Calculated properties

According to PET-OMAD-S (machine-learned potential), tetragonal HfGeO4 [I41/amd] has a lowest optical phonon at the zone centre (negative if imaginary) of 118.2 cm⁻¹, a mean linear thermal expansion coefficient at 300 K of 2.888 10⁻⁶/K, a mean Grüneisen parameter at 300 K of 0.678, a heat capacity at constant pressure at 300 K of 110.64 J/(mol K) and an entropy at 298.15 K of 110.88 J/(mol K).

At the r2SCAN meta-GGA level, orthorhombic In5P3As2 [Imm2] shows a lowest optical phonon at the zone centre (negative if imaginary) of 49.46 cm⁻¹, a mean linear thermal expansion coefficient at 300 K of 4.552 10⁻⁶/K, a mean Grüneisen parameter at 300 K of 0.611, a heat capacity at constant pressure at 300 K of 231.1 J/(mol K) and an entropy at 298.15 K of 346.3 J/(mol K).

At the r2SCAN meta-GGA level, cubic In2Ag [Fm-3m] shows a lowest optical phonon at the zone centre (negative if imaginary) of 103.7 cm⁻¹, a mean linear thermal expansion coefficient at 300 K of 21.33 10⁻⁶/K, a mean Grüneisen parameter at 300 K of 2.075, a heat capacity at constant pressure at 300 K of 77.07 J/(mol K) and an entropy at 298.15 K of 143.25 J/(mol K).

At the r2SCAN meta-GGA level, InAlBAs3 [Cm] shows a lowest optical phonon at the zone centre (negative if imaginary) of 72.01 cm⁻¹, a mean linear thermal expansion coefficient at 300 K of 5.505 10⁻⁶/K, a mean Grüneisen parameter at 300 K of 0.778, a heat capacity at constant pressure at 300 K of 129.84 J/(mol K) and an entropy at 298.15 K of 165.54 J/(mol K).